With r2SCAN, we obtain for SrPt6Ga12 (R-3m) a d_NN(Pt–Ga) of 2.51 Å and a d_NN(Sr–Ga) of 3.25 Å.

With r2SCAN, we obtain for Sn4Ru4Ca3 (I-43m) a d_NN(Ru–Sn) of 2.55 Å and a d_NN(Ca–Sn) of 3.29 Å.